formula  space group  method  result
HfMoCo4  F-43m  SevenNet-l3i5 (machine-learned potential)  volume of the conventional unit cell (24 atoms) 307.3 Å³
Hf3Sc3Au8  #38  PET-OMAD-S (machine-learned potential)  volume of the conventional unit cell (Z = 2) 517.9 Å³; volume per atom 18.50 Å³